Computed values

Crystal & Space group & Method & Result \\
\hline
Co2 Ge3 Y2 & Cmcm, #63 & r²SCAN & mean Bader basin volume V$_{Bader}$ of Y 15.2 Å³; mean Bader basin volume V$_{Bader}$ of Co 14.5 Å³; mean Bader basin volume V$_{Bader}$ of Ge 21.7 Å³ \\
Fe2Co3Si & Cmmm & r²SCAN & mean Bader basin volume V$_{Bader}$ of Fe 10.4 Å³; mean Bader basin volume V$_{Bader}$ of Co 11.4 Å³; mean Bader basin volume V$_{Bader}$ of Si 11.9 Å³ \\